When PdRuF6 (space group P-31c) is calculated with r2SCAN shifted to the HSE06 gap, the calculated excess of the optical onset over the energy gap is 0.07 eV, the energy at which direct absorption first reaches 10 per micrometre is 2.41 eV, the direct absorption coefficient at 589 nm is 0.00 per μm and the η_max of an ideal 0.5 μm thick solar cell (direct transitions only) is 14.7 %. When ScZrN2 (space group R-3m) is calculated with r2SCAN meta-GGA, the λ_ep is 0.54, the partial λ of the lowest three phonon branches relative to λ_tot is 30 %, the SC transition temperature (Tc) is 4.3 K, the T_c (anisotropic) is 4.1 K, the McMillan T_c is 4.8 K and the superconducting transition temperature from the Allen–Dynes formula is 4.9 K. We ran r2SCAN+rVV10 on C8H14O12Sr2 (space group P21/c) and found that its net magnetization is 0.0 μB/atom. When RbNaCu2H4 (space group F-43m) is calculated with HSE06+BSE, the binding energy of the lowest zero-momentum exciton is 0.339 eV, the lowest bright exciton energy is 2.823 eV and the 589 nm refractive index with excitonic contributions included is 2.954. We ran r2SCAN meta-GGA on CaTiNb2O8 (space group I-4m2) and found that its V/N is 13 Å^3/atom. When Ni5SnB (space group P4/mmm) is calculated with r2SCAN meta-GGA, the volume-normalised absorption cross-section of a small spherical particle in water over 400–700 nm is 17 μm²/μm³ and the volume-normalised absorption cross-section of a small spherical particle in water over 700–1350 nm is 4.4 μm²/μm³. When Sr2MnO3 (space group C2/c) is calculated with PET-OMat-S (machine-learned potential) (remark: not the ground state), the G_VRH is 32.27 GPa, the VRH-averaged elastic modulus E is 83.54 GPa, the ν_VRH is 0.295, the longitudinal sound velocity v_l (polycrystalline) is 4.872 km/s, the isotropic aggregate V_S is 2.629 km/s and the θ_D from the mean sound velocity is 343.2 K. When AlPTe3Se (space group P1) is calculated with r2SCAN meta-GGA (remark: doubtful), the static dielectric constant is 12. We ran r2SCAN+rVV10 shifted to the HSE06 gap on K2NpSe3 (space group C2/m) and found that its calculated excess of the optical onset over the energy gap is 0.02 eV, its energy at which direct absorption first reaches 10 per micrometre is 3.01 eV, its direct absorption coefficient at 589 nm is 0.00 per μm and its η_max of an ideal 0.5 μm thick solar cell (direct transitions only) is 12.0 %. When a nanosheet of MgSnSi2O6 (space group R3) (3 monolayers) is calculated with HSE06+D3, the cleavage energy is 0.4 J m-2. We ran r2SCAN+rVV10 on KNbS4 (space group C2/c) and found that its energy above the hull (EAH) is 62 meV atom⁻¹, its cohesion energy is 4.37 eV per atom and its calculated density is 2.76 g cm⁻³. We ran r2SCAN+rVV10 on Sn-119 Mossbauer data on Ga4SnSe7 (space group Pmn21) and found that its chemical isomer shift of tin relative to SnO2 or CaSnO3 is 3.46 mm/s, its Sn quadrupole splitting is 1.29 mm/s, its electric field gradient V_zz at Sn is -14.4 ×10²¹ V/m² and its quadrupole asymmetry parameter for tin is 0.69. We ran r2SCAN meta-GGA on Ta2Ru3Ge2 (space group R3m) and found that its energy above the hull (EAH) is 0.0 meV atom⁻¹, its cohesion energy is 6.55 eV per atom, its calculated density is 12.16 g cm⁻³ and its formation enthalpy with spin-orbit coupling is -0.470 eV per atom. When InCr5Se8(40-1) (space group Cm) (2 Se termination above Cr and CrSe, from the bulk band edges) is calculated with HSE06 hybrid DFT, the E_vac − E_CBM is 4.8 eV. When CsNaGeF6 (space group P312) is calculated with r2SCAN meta-GGA, the V/N is 19 Å^3/atom. We ran r2SCAN+rVV10 on Gd2O2IBr (space group P4mm) and found that its V/N is 22 Å^3/atom.